* Ca$_3$GeO$_5$ in P$\bar{4}$3m: r2SCAN meta-GGA unit cell volume 129.0 Å³, number of atoms in the cell 9, volume per atom 14.34 Å³
* Zr$_3$TaN$_4$ in R$\bar{3}$m: r2SCAN meta-GGA unit cell volume (hexagonal axes) 279.6 Å³, number of atoms in the cell 24
* KLaMgTeO6 in P21/m: HSEsol unit cell volume 243.8 Å³, number of atoms in the cell 20
* PdNb2S3Se3 in Cm: r²SCAN+D3(BJ) unit cell volume (Z = 2) 370.8 Å³
* Zr$_3$SSe$_5$ in P31m: HSE06+D3 unit cell volume 230.1 Å³, number of atoms in the cell 9
* BaRh$_3$Pb$_3$ in R$\bar{3}$m: r2SCAN meta-GGA unit cell volume (hexagonal axes, 21 atoms) 507.8 Å³
* Pb2Ru(CN)6 in P-3: r²SCAN+rVV10 unit cell volume (Z = 1) 247.3 Å³
* In3GaSe6 in R3: r2SCAN meta-GGA unit cell volume (hexagonal axes, 30 atoms) 742.0 Å³, volume per atom 24.73 Å³
* Fe$_2$CoPtNi$_2$ in P4mm: HISS (remark: doubtful: the cell isn't fully relaxed) unit cell volume 75.13 Å³, number of formula units Z 1
* W$_2$AlInO$_8$ in P$\bar{3}$m1: PET-OMat-S (machine-learned potential) unit cell volume 217.3 Å³, number of formula units Z 1, volume per atom 18.11 Å³
* ordered Ge$_{0.25}$Si$_{0.75}$O$_2$ in C2: DFT (PBEsol) unit cell volume (24 atoms) 349.2 Å³, volume per atom 14.55 Å³
* Hf$_3$V$_3$Al$_6$C$_{10}$ in P$\bar{3}$m1: DFT (PBEsol) unit cell volume (Z = 1) 239.4 Å³
* ZrCuSiAs in P4/nmm: r²SCAN+rVV10 unit cell volume (Z = 2) 128.2 Å³, volume per atom 16.02 Å³
* Ti$_{19}$N$_{20}$ in P4/mmm: r2SCAN meta-GGA unit cell volume 774.5 Å³, number of atoms in the cell 78
* MgCdSi$_2$P$_4$ in I$\bar{4}$: r²SCAN+rVV10 unit cell volume 334.1 Å³, number of formula units Z 2, volume per atom 20.88 Å³
* HgZn$_2$S$_3$ in P3m1: r2SCAN meta-GGA unit cell volume 259.1 Å³, number of formula units Z 2